Computed values

At the DD-PBE0 level, LiMnO₄ (space group Cmcm) shows a calculated widest gap near the Fermi level of 4.051 eV and a calculated gap between filled and empty levels of 4.051 eV.

At the r2SCAN level, Hf6ZrTi2 (space group P6/mmm) shows a resistivity times mean free path along worst axis of 25.6 ×10⁻¹⁶ Ω m².

At the r²SCAN+rVV10 level, H₂BOF₃·H₂O (space group P2₁/c) shows a mean electron mass of 0.58 m_e.

At the r2SCAN level, UCo₆Ge₆ (space group P6/mmm) shows a bulk modulus of 179 GPa.